First-principles data

Compound, Space group, Functional, Result
Al₁₀Ni₂Sc, Cmcm, PBE, unit cell volume (52 atoms) 807.0 Å³
ordered Ag₂Te₀.₇₅Se₀.₂₅, P1, r2SCAN, unit cell volume (12 atoms) 280.7 Å³; volume per atom 23.39 Å³
ordered CdTe₀.₅S₀.₅, P4̄m2, r2SCAN+D3(BJ), unit cell volume 118.5 Å³; number of atoms in the cell 4; volume per atom 29.63 Å³
Co3Cu, Pmmn, PBEsol, unit cell volume (8 atoms) 84.90 Å³